DFT results

Compound	Symmetry	Method	Remark	Result
V4AlS8	F-43m	HSE06+D3	-	unit cell volume (52 atoms) 897.5 Å³
Sn2CaBaO6	P4/mmm	DFT-r2SCAN	-	unit cell volume 135.1 Å³; number of formula units Z 1; volume per atom 13.51 Å³
Hf2ZrTiN4	P3m1	vdW-DF3-opt2	-	unit cell volume 89.08 Å³; number of atoms in the cell 8
Zn2Mg3	Immm	PET-MAD-S 1.6 (machine-learned potential)	-	unit cell volume 190.2 Å³; number of formula units Z 2
NbMoN2	R-3m	PW91	-	unit cell volume (hexagonal axes) 127.1 Å³; number of atoms in the cell 12; volume per atom 10.59 Å³
GaBP2	P-4m2	DFT-r2SCAN	-	unit cell volume 62.58 Å³; number of formula units Z 1
Sr2PdAg	P4/mmm	DFT-r2SCAN	-	unit cell volume (Z = 1) 110.5 Å³; volume per atom 27.63 Å³
Ir2Ni	Pnma	DFT-r2SCAN	-	unit cell volume (12 atoms) 158.0 Å³
ScNbO4	P-4m2	DFT-r2SCAN	-	unit cell volume (6 atoms) 63.55 Å³
AlAgTi	I4mm	EAM (force field)	doubtful: it relaxed to a cell whose proportions differ from the given one's by over 8%	unit cell volume (Z = 2) 104.7 Å³
AgCo3	Pmmm	DFT-PBEsol	-	unit cell volume (4 atoms) 48.28 Å³
Cu2Ni2Co3	C2/m	DFT-PBEsol	-	unit cell volume 149.0 Å³; number of atoms in the cell 14
CuAu2Ge3	P-3m1	DFT-PBE	-	unit cell volume 225.7 Å³; number of formula units Z 2
HfGa3Br7	Cm	r2SCAN+rVV10	-	unit cell volume (22 atoms) 679.6 Å³
GaInNi8La2	P-6m2	MACE-MPA-0 (machine-learned potential)	-	unit cell volume 187.7 Å³; number of formula units Z 1
SnZr15Y16O56	R-3m	DFT-r2SCAN	-	unit cell volume (hexagonal axes, Z = 3) 3461 Å³
CaIr6Si4	P-6m2	DFT-r2SCAN	-	unit cell volume 161.3 Å³; number of atoms in the cell 11
LaTaGe	P4/nmm	PET-OMat-S (machine-learned potential)	-	unit cell volume (6 atoms) 142.5 Å³
CrC16S7F48	Cm	r2SCAN+rVV10	-	unit cell volume (Z = 2) 1882 Å³
indium oxyhydroxide (InO(OH))	Pmn21	optB86b-vdW	-	unit cell volume (Z = 2) 81.28 Å³; volume per atom 10.16 Å³
Ta5Hf2	I4/mmm	DFT-PBEsol	-	unit cell volume 262.0 Å³; number of atoms in the cell 14
GaLi2Sr	R-3m	DFT-PBEsol	-	unit cell volume (hexagonal axes) 286.7 Å³; number of formula units Z 3
Bi2NaTe4	R-3m	DFT-r2SCAN	-	unit cell volume (hexagonal axes, Z = 3) 712.3 Å³; volume per atom 33.92 Å³
FeSi5O12	P2	r2SCAN+U	-	unit cell volume 237.6 Å³; number of atoms in the cell 18
AgGeSb	P63mc	r2SCAN-L	-	unit cell volume 142.8 Å³; number of formula units Z 2; volume per atom 23.80 Å³
NiCoGe4	P4/nmm	MACE-MPA-0 (machine-learned potential)	-	unit cell volume 186.8 Å³; number of atoms in the cell 12
In7Ga8Al16CrO48	C2	DFT-r2SCAN	-	unit cell volume (Z = 2) 1834 Å³
V3S3Se2Te	P3m1	rev-vdW-DF2	-	unit cell volume (9 atoms) 173.0 Å³; volume per atom 19.23 Å³
Al2Fe2SiTe2	C2/m	DFT-r2SCAN	-	unit cell volume (14 atoms) 287.1 Å³
ordered Sn0.5Ge0.5	Imm2	rSCAN	-	unit cell volume (12 atoms) 347.6 Å³; volume per atom 28.97 Å³
In3CuK2Se6	C2/c	AM05	-	unit cell volume 2844 Å³; number of atoms in the cell 96
Lu2RuTl	P4/mmm	DFT-r2SCAN	-	unit cell volume 87.56 Å³; number of atoms in the cell 4